Computed values

film of InSe(0001) [P-6m2] on orthorhombic Au2O3(010)
functional: r2SCAN+rVV10
work of separation W_sep: 0.64 J/m^2
minimum atom–atom distance between film and substrate: 2.47 Å
interface dipole barrier: -1.59 eV

film of orthorhombic PdSi(111) on rhombohedral YOF(0001)
functional: r2SCAN+rVV10
remark: this method failed a lab check: work of separation
work of separation W_sep: 0.435 J/m^2

P63/mmc Ti(10-10) on F-43m GaN(100)
functional: r2SCAN+rVV10
remark: this method failed a lab check: work of separation
work of separation W_sep: 6.22 J/m^2

film of chalcopyrite-type ZnSnSb2(110) on B3 AlSb(110)
functional: r2SCAN+rVV10
ideal work of separation: 1.40 J/m^2
d_min across the interface: 2.61 Å
interface dipole potential step: 0.03 eV